{"formula": "NbGd16Si7O40", "sg": "P1", "xc": "DFT (r2SCAN)", "G-modulus [GPa]": 57, "E [GPa]": 150}
{"formula": "Mo3Si on top of Si(100), with In segregated at the interface", "xc": "DFT (r2SCAN)", "interface energy [J/m2]": 1.54}
{"formula": "MgHfPdCu", "sg": "F-43m", "xc": "DFT (r2SCAN)", "lightness in the CIE L*a*b* color space": 69, "CIELAB a*": 8, "CIELAB b* (+ yellow, − blue)": 2, "C* value in CIELAB color space": 9}
{"formula": "ordered In0.5Ga0.5As", "sg": "I-42m", "xc": "r2SCAN+rVV10", "E_f [eV per atom]": -0.38}